Computed values

| formula | theory | density ρ [g cm⁻³] | energy relative to competing phases [meV per atom] | cohesion energy [eV atom⁻¹] | measured |
|---|---|---|---|---|---|
| 2H-Te$_{2}$W | r²SCAN+rVV10 | 9.46 | 30 | 4.55 | Te2W (orthorhombic, Pmn21): density 9.43 g/cm³ (298 K) |